First-principles data

Crystal  Symmetry  Method  Remark  Result
Al2ZnGeN4  I-42m, #121  HSE06  -  volume of the unit cell 173.5 Å³; number of formula units Z 2
Sn3HfPb4O12  R3, #146  r2SCAN+rVV10  -  unit cell volume (hexagonal axes) 984.6 Å³; number of formula units Z 3; volume per atom 16.41 Å³
IrLa3C4  C2/m, #12  r2SCAN+rVV10  -  cell volume (Z = 2) 285.1 Å³
PtCu2Al3  Fmm2  PBEsol  -  cell volume (Z = 4) 335.9 Å³
rock-salt ScS  -  PBE  -  volume of the unit cell (Z = 4) 140.9 Å³
SnCuTa  P6_3/mmc, #194  r2SCAN  -  volume of the unit cell (Z = 2) 100.9 Å³
In2Pt4OsHf3  P4/mmm, #123  r2SCAN  -  volume of the unit cell 181.4 Å³; number of atoms in the cell 10; volume per atom 18.14 Å³
Ca2BaSb2  Pnma, #62  r2SCAN  -  unit cell volume 726.0 Å³; number of atoms in the cell 20
As2TaNbO8  Pm, #6  PBE  -  unit-cell volume 159.0 Å³; number of formula units Z 1
ZnLi4TeO6  C2/m, #12  HSE06  -  volume of the unit cell 219.4 Å³; number of formula units Z 2
Zr5C4O  Immm, #71  r2SCAN  -  unit cell volume (Z = 2) 258.4 Å³; volume per atom 12.92 Å³
CuLiH2  R-3m, #166  r2SCAN  -  unit cell volume (hexagonal axes) 106.1 Å³; number of atoms in the cell 12
Sn3SrTe4  P4/mmm, #123  r2SCAN+rVV10  -  conventional cell volume 266.0 Å³; number of formula units Z 1
Nb2LiKO6  R3, #146  optB88-vdW  -  unit cell volume (hexagonal axes) 445.5 Å³; number of formula units Z 3; volume per atom 14.85 Å³
Sr4Al6O12(SO4)  I-43m  r2SCAN  -  conventional cell volume (54 atoms) 855.4 Å³
FeAl  Pm-3m, #221  PBEsol  -  unit cell volume 23.05 Å³; number of atoms in the cell 2
Pt2Ge  P6_3/mmc, #194  MACE-MPA-0 (machine-learned potential)  -  unit-cell volume (6 atoms) 93.98 Å³; volume per atom 15.66 Å³
HfSi5N8  R-3m, #166  GFN1-xTB (tight binding)  -  unit-cell volume (hexagonal axes) 395.4 Å³; number of formula units Z 3; volume per atom 9.414 Å³
LaTlS2  R-3m, #166  r2SCAN  -  unit cell volume (hexagonal axes) 352.9 Å³; number of atoms in the cell 12; volume per atom 29.41 Å³
Al2Ni3PdTa2  P3m1, #156  PBEsol  -  conventional cell volume 110.9 Å³; number of formula units Z 1
Li3InO2  Cmme, #67  revPBE+D3(BJ)  -  unit-cell volume (24 atoms) 333.6 Å³
InPu2Si  P4/mmm, #123  BEEF-vdW  not the ground state  unit cell volume (4 atoms) 96.44 Å³; volume per atom 24.11 Å³
Mo2NbSSe5  Cm, #8  r2SCAN+D3(BJ)  -  volume of the conventional unit cell 367.2 Å³; number of atoms in the cell 18; volume per atom 20.40 Å³
GaRbF4  P4/mmm, #123  r2SCAN  doubtful: two programs disagree under PBEsol  cell volume (Z = 1) 92.69 Å³